{"compound": "MnOHBr", "space_group": "P6₃mc", "method": "r²SCAN+U+rVV10", "field gradient Vzz (Br) [×10²¹ V/m²]": 10.3, "field gradient's asymmetry (Br)": 0.00, "quadrupole coupling size (Br) [MHz]": 77.0, "highest NQR line (Br) [MHz]": 38.5}
{"compound": "BiTlK₂F₆", "space_group": "R3", "method": "r²SCAN", "energy above hull [meV/atom]": 40, "cohesive energy [eV/atom]": 3.74, "density [g/cm³]": 4.97, "formation energy with spin-orbit coupling [eV/atom]": -2.535}
{"compound": "CoRu₇", "space_group": "P-6m2", "system": "(11-20) surface, 6.7 Å thick film", "method": "GGA-PBEsol", "work function [eV]": 4.57}
{"compound": "amorphous Si₀.₉₄Sc₀.₀₆OxNy (N/(N+O) = 0.27)", "method": "HSE", "remark": "a learned potential made the glass", "theoretical gap with tail states [eV]": 4.131}
{"compound": "IrFe₄Ti₅", "space_group": "P4/mmm", "method": "r²SCAN", "colour CIELAB (L*)": 76, "colour CIELAB (a*)": 2, "colour CIELAB (b*)": 2, "colour CIELAB (C*)": 3}
{"compound": "RuTa", "space_group": "P4/mmm", "system": "biaxially strained by +0.5% in the (100) plane", "method": "GGA-PBEsol", "theoretical band gap [eV]": 0.00}
{"compound": "Sn₂InMnS₅", "space_group": "P2₁", "method": "r²SCAN", "Curie Weiss temperature [K]": -294}
{"compound": "Ga4Al5", "space_group": "Cmmm", "method": "r²SCAN", "elastic constant (C11) [GPa]": 103, "elastic constant (C12) [GPa]": 65.2, "elastic constant (C13) [GPa]": 45.3, "elastic constant (C22) [GPa]": 107, "elastic constant (C23) [GPa]": 55.1, "elastic constant (C33) [GPa]": 123}